When FrRbO4 [C2/m] is calculated with r2SCAN meta-GGA, the EFG Vzz (Fr) is 12.4 ×10²¹ V/m², the asymmetry parameter η of the Fr EFG tensor is 0.99, the EFG Vzz (Rb) is -0.56 ×10²¹ V/m², the asymmetry parameter η of the Rb EFG tensor is 0.48, the magnitude of the Rb quadrupole coupling constant is 1.82 MHz and the highest NQR transition frequency for Rb is 0.946 MHz.